Computed values

Formula	Symmetry	Theory	Result
hexagonal La3 Te5	P6$_3$/mcm, hexagonal	r2SCAN+rVV10	V$_{zz}$ at the La nucleus 2.77 ×10²¹ V/m²; La-site field-gradient asymmetry parameter 0.47; magnitude of C$_Q$(La) 13.8 MHz; highest NQR transition frequency for La 2.89 MHz
tetragonal Pt3 Si1 Y1	P4mm, tetragonal	DFT (r2SCAN)	V$_{zz}$ at the Y nucleus 4.23 ×10²¹ V/m²; Y-site field-gradient asymmetry parameter 0.00; V$_{zz}$ at the Si nucleus -2.57 ×10²¹ V/m²; Si-site field-gradient asymmetry parameter 0.00